Calculated properties

Task: estimate the DFT (PBEsol) result for tetragonal GaFeO$_{4}$ [I4$_{1}$md, #109].
Answer: formation enthalpy -1.4 eV/atom

Task: estimate the r2SCAN meta-GGA result for orthorhombic GaPt$_{3}$Ba$_{2}$ [Pmm2, #25].
Answer: CIE L* 71, CIE 1976 a* coordinate -2, b* -1 and C*$_{ab}$ 2

Task: estimate the r2SCAN meta-GGA result for Y2Ga6Al [P-3m1].
Answer: SC gap 0.059 meV, London length λ$_{L}$ 50 nm, coherence length 1900 nm, electronic specific heat coefficient γ including electron-phonon enhancement 8.2 mJ/(K² mol of formula units), electronic density of states N(E$_{F}$) for both spin directions 0.27 per eV per atom and ω$_{p}$ 4.7 eV

Task: estimate the r2SCAN+rVV10 result for Cs2PuCl6 [Fm-3m].
Answer: E$_{hull}$ 25 meV atom⁻¹, cohesive energy 3.79 eV/atom, density ρ 4.20 g/cm3 and DFT+SOC formation energy -2.364 eV/atom
As measured, Cs2PuCl6 (P-3m1) has a formation enthalpy of -1982 kJ/mol (single crystal, 298.15 K).